DFT results

According to r2SCAN shifted to the HSE06 gap, CdGeAsP [#24] has a calculated E_onset − E_g of 0.19 eV, a photon energy at which the direct absorption coefficient reaches 10 μm⁻¹ of 2.17 eV, a direct absorption coefficient at 589 nm of 8.0 per μm and a theoretical maximum power conversion efficiency of a 0.5 μm thick solar cell from direct absorption of 27.5 %. According to r2SCAN shifted to the HSE06 gap, UCe2Li3Se6 [#12] has a calculated E_onset − E_g of 0.06 eV, a photon energy at which the direct absorption coefficient reaches 10 μm⁻¹ of 1.38 eV, a direct absorption coefficient at 589 nm of 7.2 per μm and a theoretical maximum power conversion efficiency of a 0.5 μm thick solar cell from direct absorption of 29.1 %. At the r2SCAN shifted to the HSE06 gap level, OsInMg2O6 [#146] shows a calculated E_onset − E_g of 0.22 eV, a photon energy at which the direct absorption coefficient reaches 10 μm⁻¹ of 2.94 eV, a direct absorption coefficient at 589 nm of 0.00 per μm and a theoretical maximum power conversion efficiency of a 0.5 μm thick solar cell from direct absorption of 7.6 %. According to r2SCAN+rVV10 shifted to the HSE06 gap, C4H4N2O10V4Zn [#63] has a calculated E_onset − E_g of 0.05 eV, a photon energy at which the direct absorption coefficient reaches 10 μm⁻¹ of 1.67 eV and a theoretical maximum power conversion efficiency of a 0.5 μm thick solar cell from direct absorption of 28.2 %. According to r2SCAN+rVV10 shifted to the HSE06 gap, Ca3SrBa2Te6 [#12] has a calculated E_onset − E_g of 0.77 eV, a photon energy at which the direct absorption coefficient reaches 10 μm⁻¹ of 3.12 eV, a direct absorption coefficient at 589 nm of 0.00 per μm and a theoretical maximum power conversion efficiency of a 0.5 μm thick solar cell from direct absorption of 4.6 %. At the r2SCAN shifted to the HSE06 gap level, PdAgP2O7 [#5] shows a calculated E_onset − E_g of 0.04 eV, a photon energy at which the direct absorption coefficient reaches 10 μm⁻¹ of 0.91 eV, a direct absorption coefficient at 589 nm of 19 per μm and a theoretical maximum power conversion efficiency of a 0.5 μm thick solar cell from direct absorption of 27.6 %. According to r2SCAN+U shifted to the HSE06 gap, Mn2O3F [#74] has a calculated E_onset − E_g of 0.42 eV, a photon energy at which the direct absorption coefficient reaches 10 μm⁻¹ of 2.17 eV, a direct absorption coefficient at 589 nm of 2.9 per μm and a theoretical maximum power conversion efficiency of a 0.5 μm thick solar cell from direct absorption of 19.5 %. According to r2SCAN+U shifted to the HSE06 gap, PuCoSrO6 [#163] has a calculated E_onset − E_g of 0.18 eV, a photon energy at which the direct absorption coefficient reaches 10 μm⁻¹ of 3.00 eV, a direct absorption coefficient at 589 nm of 0.00 per μm and a theoretical maximum power conversion efficiency of a 0.5 μm thick solar cell from direct absorption of 8.9 %. According to r2SCAN+rVV10 shifted to the HSE06 gap, RbKSiTe2S [C2/m] has a calculated E_onset − E_g of 0.51 eV, a photon energy at which the direct absorption coefficient reaches 10 μm⁻¹ of 3.51 eV, a direct absorption coefficient at 589 nm of 0.00 per μm and a theoretical maximum power conversion efficiency of a 0.5 μm thick solar cell from direct absorption of 3.9 %. At the r2SCAN+rVV10 shifted to the HSE06 gap level, Bi3Mg6Sb [#36] shows a calculated E_onset − E_g of 0.21 eV, a photon energy at which the direct absorption coefficient reaches 10 μm⁻¹ of 1.85 eV, a direct absorption coefficient at 589 nm of 19 per μm and a theoretical maximum power conversion efficiency of a 0.5 μm thick solar cell from direct absorption of 22.9 %. According to r2SCAN shifted to the HSE06 gap, Mn2BaPN [#63] has a calculated E_onset − E_g of 0.09 eV, a photon energy at which the direct absorption coefficient reaches 10 μm⁻¹ of 1.85 eV, a direct absorption coefficient at 589 nm of 25 per μm and a theoretical maximum power conversion efficiency of a 0.5 μm thick solar cell from direct absorption of 29.3 %. At the r2SCAN+rVV10 shifted to the HSE06 gap level, ZrNp2S6 [#12] shows a calculated E_onset − E_g of 0.10 eV, a photon energy at which the direct absorption coefficient reaches 10 μm⁻¹ of 2.08 eV, a direct absorption coefficient at 589 nm of 12 per μm and a theoretical maximum power conversion efficiency of a 0.5 μm thick solar cell from direct absorption of 23.0 %. At the r2SCAN shifted to the HSE06 gap level, CaP2 [#14] shows a calculated E_onset − E_g of 0.48 eV, a photon energy at which the direct absorption coefficient reaches 10 μm⁻¹ of 2.32 eV, a direct absorption coefficient at 589 nm of 2.2 per μm and a theoretical maximum power conversion efficiency of a 0.5 μm thick solar cell from direct absorption of 16.9 %. At the r2SCAN+rVV10 shifted to the HSE06 gap level, In2BiCsBr6 [#146] shows a calculated E_onset − E_g of 0.07 eV, a photon energy at which the direct absorption coefficient reaches 10 μm⁻¹ of 2.67 eV, a direct absorption coefficient at 589 nm of 0.00 per μm and a theoretical maximum power conversion efficiency of a 0.5 μm thick solar cell from direct absorption of 15.2 %. At the r2SCAN shifted to the HSE06 gap level, CuNdOTe [#129] (remark: 4f levels left out) shows a calculated E_onset − E_g of 0.60 eV, a photon energy at which the direct absorption coefficient reaches 10 μm⁻¹ of 3.22 eV, a direct absorption coefficient at 589 nm of 0.00 per μm and a theoretical maximum power conversion efficiency of a 0.5 μm thick solar cell from direct absorption of 5.8 %. At the r2SCAN+rVV10 shifted to the HSE06 gap level, AgCuZrTe3 [C2/m] shows a calculated E_onset − E_g of 0.13 eV, a photon energy at which the direct absorption coefficient reaches 10 μm⁻¹ of 1.52 eV, a direct absorption coefficient at 589 nm of 29 per μm and a theoretical maximum power conversion efficiency of a 0.5 μm thick solar cell from direct absorption of 20.1 %. According to r2SCAN shifted to the HSE06 gap + spin-orbit coupling, BiMgBaF [#129] has a calculated E_onset − E_g of 0.82 eV, a photon energy at which the direct absorption coefficient reaches 10 μm⁻¹ of 2.46 eV, a direct absorption coefficient at 589 nm of 2.4 per μm and a theoretical maximum power conversion efficiency of a 0.5 μm thick solar cell from direct absorption of 13.7 %. At the r2SCAN shifted to the HSE06 gap level, K2EuC2O6 [#166] shows a calculated E_onset − E_g of 0.45 eV, a photon energy at which the direct absorption coefficient reaches 10 μm⁻¹ of 3.91 eV, a direct absorption coefficient at 589 nm of 0.00 per μm and a theoretical maximum power conversion efficiency of a 0.5 μm thick solar cell from direct absorption of 6.2 %. According to r2SCAN+U+rVV10 shifted to the HSE06 gap, ordered VI1.5Br1.5 [#6] has a calculated E_onset − E_g of 0.14 eV, a photon energy at which the direct absorption coefficient reaches 10 μm⁻¹ of 2.29 eV, a direct absorption coefficient at 589 nm of 5.2 per μm and a theoretical maximum power conversion efficiency of a 0.5 μm thick solar cell from direct absorption of 21.5 %. At the r2SCAN+U shifted to the HSE06 gap level, Sr7CaMn5Ti3O24 [Cm] shows a calculated E_onset − E_g of 0.46 eV, a photon energy at which the direct absorption coefficient reaches 10 μm⁻¹ of 2.70 eV, a direct absorption coefficient at 589 nm of 0.30 per μm and a theoretical maximum power conversion efficiency of a 0.5 μm thick solar cell from direct absorption of 14.8 %. At the r2SCAN shifted to the HSE06 gap level, IrBa3KO6 [#167] shows a calculated E_onset − E_g of 0.02 eV, a photon energy at which the direct absorption coefficient reaches 10 μm⁻¹ of 1.60 eV, a direct absorption coefficient at 589 nm of 3.5 per μm and a theoretical maximum power conversion efficiency of a 0.5 μm thick solar cell from direct absorption of 21.3 %. According to r2SCAN+rVV10 shifted to the HSE06 gap, Al2GeTe4 [#82] has a calculated E_onset − E_g of 0.99 eV, a photon energy at which the direct absorption coefficient reaches 10 μm⁻¹ of 1.95 eV, a direct absorption coefficient at 589 nm of 63 per μm and a theoretical maximum power conversion efficiency of a 0.5 μm thick solar cell from direct absorption of 9.2 %. At the r2SCAN shifted to the HSE06 gap level, CmWN3 [Ama2] shows a calculated E_onset − E_g of 0.34 eV, a photon energy at which the direct absorption coefficient reaches 10 μm⁻¹ of 3.23 eV, a direct absorption coefficient at 589 nm of 0.00 per μm and a theoretical maximum power conversion efficiency of a 0.5 μm thick solar cell from direct absorption of 9.0 %. According to r2SCAN+U shifted to the HSE06 gap, PuAl2CeO6 [#5] has a calculated E_onset − E_g of 0.04 eV, a photon energy at which the direct absorption coefficient reaches 10 μm⁻¹ of 2.99 eV, a direct absorption coefficient at 589 nm of 0.00 per μm and a theoretical maximum power conversion efficiency of a 0.5 μm thick solar cell from direct absorption of 9.0 %.